triclinic C₁₃H₁₃Cl₂CuN₃OS (space group #2); r²SCAN+rVV10 shifted to the HSE06 gap; zero-frequency electronic refractive index 1.84; ε_inf 3.39; 589 nm refractive index 1.91; long-wavelength birefringence 0.376; birefringence value (Δn) at λ = 589 nm 0.427; absorption threshold for vertical transitions at α = 1 μm⁻¹ 2.29 eV
monoclinic TlIn₅Br₆ (space group #12); r²SCAN+rVV10 shifted to the HSE06 gap; zero-frequency electronic refractive index 2.43; ε_inf 5.92; 589 nm refractive index 2.73; long-wavelength birefringence 0.001; birefringence value (Δn) at λ = 589 nm 0.003; absorption threshold for vertical transitions at α = 1 μm⁻¹ 1.74 eV
triclinic Li₂CuP₄O₁₂ (space group #2); r²SCAN shifted to the HSE06 gap; zero-frequency electronic refractive index 1.58; ε_inf 2.49; 589 nm refractive index 1.59; long-wavelength birefringence 0.084; birefringence value (Δn) at λ = 589 nm 0.095; V-number 59
cubic K₂ZnCoF₆ (space group #225); r²SCAN+U shifted to the HSE06 gap; zero-frequency electronic refractive index 1.49; ε_inf 2.23; 589 nm refractive index 1.50; V-number 82; absorption threshold for vertical transitions at α = 1 μm⁻¹ 6.67 eV; theoretical onset energy in excess of the band gap E_g 1.54 eV